At the r2SCAN with HSE06's shift level, a-Sn–In–Ge–O (18.9 at.% Sn, 10.2 at.% In, 6 at.% Ge and 65 at.% O) (remark: a learned potential made the glass) shows a refractive index at 633 nm of 2.041.

According to r2SCAN with HSE06's shift, a-In–Ga–Zn–O (23 at.% In, 12.3 at.% Ga, 5.8 at.% Zn and 58.8 at.% O) (remark: a learned potential made the glass) has a refractive index at 633 nm of 2.063.

At the r2SCAN with HSE06's shift level, a-In–Sn–Zn–O (26.4 at.% In, 6.8 at.% Sn, 6.8 at.% Zn and 60 at.% O) (remark: a learned potential made the glass) shows a refractive index at 633 nm of 2.142.

At the r2SCAN with HSE06's shift level, a-Sn–Zn–O (23.7 at.% Sn, 14.5 at.% Zn and 61.8 at.% O) (remark: a learned potential made the glass) shows a refractive index at 633 nm of 2.063.